At the HSE12s level, SrMg2P2O8 (#147) (remark: doubtful) shows a hole effective mass (harmonic mean over directions) of 4.668 mₑ. At the SOGGA11 level, Cs3KAu2P2 (#6) shows a hole effective mass (harmonic mean over directions) of 1.559 mₑ.